First-principles data

We ran PET-OMat-S (machine-learned potential) on SnSi4C5 (I-4) and found that its unit-cell volume (20 atoms) is 229.3 Å³.

We ran r²SCAN on Nb2NiO6 (P42/mnm) and found that its unit-cell volume is 202.7 Å³ and its number of formula units Z is 2.

We ran GGA-PBEsol on Ir3Si2 (P-3m1) and found that its unit-cell volume (Z = 1) is 70.30 Å³.

When Al2PSb (P-4m2) is calculated with HSE, the unit-cell volume is 98.40 Å³ and the number of formula units Z is 1.